Simulation summary

DFT (r2SCAN) gives UCu2Sr2S5 in No. 12 (at 300 K) a frequency below which heat is carried in 100 nm grains (50%) of 49 cm-1 and a frequency below which heat is carried in 100 nm grains (90%) of 115 cm-1.

hybrid DFT (HSE06) predicts that C4Si in No. 160 has a theoretical band gap of 2.4 eV.

DFT (r2SCAN) predicts that Ir2MnSe4 in No. 227 has a bulk modulus of 94 GPa.

DFT (r2SCAN) predicts that ordered Ba0.5Sr0.5In3 in No. 25 has a quadrupole coupling size (Sr) of 10.4 MHz and a highest NQR line (Sr) of 1.73 MHz.

DFT (r2SCAN) gives GaIrMg in No. 24 an elastic constant (C44) of 85.1 GPa, an elastic constant (C55) of 79.2 GPa and an elastic constant (C66) of 39.3 GPa.

r2SCAN+rVV10 gives As3Se2 in No. 166 a reflectance (450 nm) of 51 %, a reflectance (550 nm) of 47 %, a reflectance (633 nm) of 41 % and a reflectance (650 nm) of 40 %.

DFT (r2SCAN) predicts that Au2Ba3 in No. 148 has a plasma frequency of 1.65 eV, a rms Fermi velocity of 2.25 ×10⁵ m/s, a resistivity times mean free path of 43.6 ×10⁻¹⁶ Ω m², a lowest plasma frequency of 1.64 eV, a highest plasma frequency of 1.66 eV and a resistivity times mean free path along best axis of 42.5 ×10⁻¹⁶ Ω m².

r2SCAN+rVV10 predicts that LiAl2O6H6Cl in No. 193 has an electrons per atom (filled shells, Cl 3p) of 5.6 and a band centre from the valence band top (filled shells, Cl 3p) of -0.25 eV.

DFT (r2SCAN) gives Cu2PbO2 in No. 15 an elastic constant (C46) of 1.8 GPa.

DFT (r2SCAN) gives Pt2Ni3Mn2 in No. 12 a field gradient Vzz (Mn) of -1.53 ×10²¹ V/m², a field gradient's asymmetry (Mn) of 0.49, a quadrupole coupling size (Mn) of 12.2 MHz and a highest NQR line (Mn) of 3.52 MHz.

DFT (r2SCAN) gives Ti4CSb2 in No. 55 a colour CIELAB (L*) of 74, a colour CIELAB (a*) of -1, a colour CIELAB (b*) of 5 and a colour CIELAB (C*) of 5.

hybrid DFT (HSE06) predicts that a vacant O site in a-O66.67Te33.33 (remark: this method missed its lab check; a learned potential made the glass; only 2 of 6 sites gave a value) has a standard deviation over sites of the vertical level above valence band (charge +2 to +1) of 0.23 eV.

DFT (r2SCAN) predicts that Sr2TeF2 in No. 139 (at 300 K) has a frequency below which heat is carried in 100 nm grains (50%) of 75 cm-1 and a frequency below which heat is carried in 100 nm grains (90%) of 237 cm-1.

DFT (r2SCAN) predicts that double perovskite NdSr2SbO6 has a rms displacement at 298 K (Sb, a) of 0.055 Å, a rms displacement at 298 K (Sb, b) of 0.054 Å, a rms displacement at 298 K (Sb, c) of 0.054 Å, a rms displacement at 298 K (O, a) of 0.092 Å, a rms displacement at 298 K (O, b) of 0.094 Å and a rms displacement at 298 K (O, c) of 0.094 Å.

r2SCAN+rVV10 with HSE06 band edges gives cubic PbS(100) on top of hexagonal InGaO3(11-20) a valence offset (film less substrate) of 2.61 eV.

r2SCAN+U shifted to the HSE06 gap gives SnNbMoO6 in P42nm a theoretical onset above band gap of 0.03 eV, an onset of direct absorption at 10 per μm of 2.70 eV, a direct absorption at 589 nm of 0.88 per μm and an efficiency of an ideal solar cell 0.5 μm thick by direct absorption of 21.6 %.